## SrNiZrS3 in Cmcm, No. 63
DFT (r2SCAN) results
solar absorptance at zero transmittance: 64 %
daylight transmission at 10 nm thickness: 40 %
hyperbolic bandwidth: 0.00 eV
average imaginary part of the interband relative permittivity (800–2500 nm): 5.2

## solongoite (Ca2[B3O4(OH)4]Cl)
r2SCAN shifted to the HSE06 gap results
refractive index in the long-wavelength limit: 1.64
high-frequency dielectric constant: 2.68
refractive index at 589 nm: 1.65
optical anisotropy Δn in the long-wavelength limit: 0.036
double refraction for 589 nm light: 0.037
Abbe no.: 70

## CsF5 in P63/mmc, No. 194
DFT (r2SCAN) results
Eg (r2SCAN, no SOC): 1.70 eV

## Na2PdNpO6 in R-3, No. 148
DFT (r2SCAN) results
magnitude of e²qQ/h at the O site: 6.93 MHz
highest O NQR frequency: 2.08 MHz

## SrHgAs2O7 in P-1, F substituting for O (site 4 of 7), 1 in 28
DFT (r2SCAN) results
lattice parameter along the a axis: 5.934 angstrom
b-axis lattice constant: 7.332 angstrom
c: 7.485 angstrom
mean nearest-neighbor distance dNN of the dopant site: 1.768 angstrom
volume change per atom: 1.734 %

## TiMoC(1 1 0) in I41md, No. 109, t_film = 7.5 Å
BEEF-vdW results
remark: doubtful: it includes the strain energy of another functional's geometry
E_surf: 2.83 J/m²

## Sc4BiSbN in Cmcm, No. 63
DFT (r2SCAN) results
magnetic moment at the N site: -0.03 μB

## SrSmCuTe3 in Cmcm, No. 63
r2SCAN+rVV10 results
conduction-band density-of-states effective mass: 0.66 m₀
effective conduction band density of states (300 K): 1.4e+19 per cm³
energy offset of the second conduction band from the first: 0.26 eV
valence-band hole effective mass: 0.56 m₀
hole density-of-states effective mass: 0.77 m₀
hole effective density of states (Nv) at 300 K: 1.7e+19 per cm³